With HSE06+SOC, we obtain for holes in BaAgSeF (P4/nmm) a max. power factor/τ (Seebeck magnitude ≥ 100 μV/K, T = 300 K) of 5.5 ×10¹⁰ W/(m K² s).
With DFT (r2SCAN), we obtain for TmFe2Si2 (I4/mmm) a K_0 of 134 GPa.
Calculations on BaCu2As2 (P4/mmm) with DFT (r2SCAN) yield a crystal density of 6.565 g cm⁻³, a mean nearest-neighbour distance of 2.652 angstrom, a unit-cell edge length a of 4.006 angstrom, a cell parameter along the c axis of 6.529 angstrom and a ⟨d_NN⟩ (Cu site, 4-fold coordination) of 2.475 angstrom.
Calculations on Sc2RhGa2 (C2/m) with DFT (r2SCAN) yield a volume-normalized absorption cross section of a small nanosphere in water (400–700 nm) of 19 μm²/μm³ and a volume-normalized absorption cross section of a small nanosphere in water (700–1350 nm) of 5.2 μm²/μm³.
With PBEsol+U, we obtain for CaCrF6 (R-3) a centre of the most intense infrared absorption band of 569 1/cm, an intensity of the strongest infrared line of 1570 km/mol, a sum of IR intensities of 3314 km/mol and a maximum polar-mode LO frequency ω_LO of 693 1/cm.
With r2SCAN with HSE06 band edges, we obtain for the point defect Cl(S) in Sr(SCN)2 (strontium thiocyanate) (C2/c) (in equilibrium with the competing phases the host would decompose into) a defect formation energy at the valence band maximum (q = +1) of 1.21 eV, a defect formation energy at the valence band maximum (q = 0) of 3.12 eV and a defect formation energy at the valence band maximum (q = -1) of 4.30 eV.
With DFT (r2SCAN), we obtain for YAuGe (P63mc) a dω/dP of the highest-frequency phonon of 3.5 cm-1/GPa, a mode Grüneisen parameter of the highest-frequency phonon of 1.65, a lowest mode gamma of vibrations at 50 cm-1 or higher of 1.65 and a K of 95 GPa.
With DFT (r2SCAN), we obtain for Ni7Pd (P-6m2) a bare conduction-electron plasma energy E_p of 6.36 eV, an unscreened plasma energy (minimum over polarisation directions) of 6.07 eV, a plasmonic figure of merit −ε′/ε″ at 633 nm of 0.76, a fraction of incident sunlight absorbed by an opaque specimen of 27 %, a daylight transmission at 10 nm thickness of 21 % and a hyperbolic bandwidth of 0.00 eV.